Simulation summary

compound & symmetry & method & result \\
\hline
tetragonal SrPbZr2O6 & I4mm & MACE-MPA-0 (machine-learned potential) & unit cell volume 301.6 Å³; number of formula units Z 2 \\
hexagonal KMg(CO3)F & P-6 & DFT-r2SCAN & unit cell volume 90.51 Å³; number of atoms in the cell 7 \\
rhombohedral Ti2CF2 & R-3m & r2SCAN+rVV10 & unit cell volume (hexagonal axes, Z = 3) 168.0 Å³; volume per atom 11.20 Å³ \\
half-Heusler TmNiSb & - & DFT-r2SCAN & unit cell volume (12 atoms) 243.8 Å³ \\
monoclinic Sc2NbVO7 & Cm & DFT-HSE06 & unit cell volume (22 atoms) 297.0 Å³ \\
rhombohedral NaSr2O6I & R-3 & PBEsol+D3(BJ) & unit cell volume (hexagonal axes, Z = 3) 391.7 Å³; volume per atom 13.06 Å³ \\
rhombohedral Li2Cu3Zn & R-3m & DFT-r2SCAN & unit cell volume (hexagonal axes) 247.9 Å³; number of atoms in the cell 18; volume per atom 13.77 Å³ \\
trigonal V4In2CO & P-3m1 & SOGGA & unit cell volume 105.0 Å³; number of formula units Z 1; volume per atom 13.12 Å³ \\